First-principles data

Task: estimate the r2SCAN+D3(BJ) result for TaTiVHfS8 [P2/m] (remark: another spin order may be lower).
Answer: magnetic moment 1.95 μB per formula unit

Task: estimate the DFT-r2SCAN result for SrCuZn2Ge [I4mm].
Answer: magnetic moment 0.00 μB/formula unit

Q: What does LDA+U+SOC give for K2PuCl6 [C2/m]?
A: The magnetic moment is 3.55 μB per formula unit.

Q: What does DFT-r2SCAN give for YAu2Si [Cmcm]?
A: The magnetic moment per formula unit is 0.00 μB.

Q: What does DFT-r2SCAN give for Nb2V5Cu3 [Pmm2]?
A: The total magnetic moment is 0.19 μB/formula unit.

Task: estimate the DFT-r2SCAN result for Ni2Cu3Be4Ga [P4/mmm].
Answer: magnetic moment 0.00 μB per formula unit

Task: estimate the DFT-r2SCAN result for PdAu [R-3m].
Answer: magnetic moment per formula unit 0.00 μB

Q: What does DFT-r2SCAN give for Li2PdGe2 [I41/amd]?
A: The magnetic moment per formula unit is 0.00 μB.

Q: What does DFT-r2SCAN give for Sc2Pt6B [R-3m]?
A: The magnetic moment is 0.00 μB per formula unit.

Q: What does r2SCAN+rVV10 give for CaPrSiBr [R3m] (remark: 4f moments left out)?
A: The total magnetic moment per formula unit is 0.00 μB.

Task: estimate the DFT-r2SCAN result for Ti9Si2C8 [P-3m1].
Answer: total spin moment per formula unit 0.00 μB

Task: estimate the DFT-PBEsol result for Mn2RuSi [F-43m] (remark: doubtful; other calculations of this phase find no net moment).
Answer: total moment μ_tot 2.02 μB per formula unit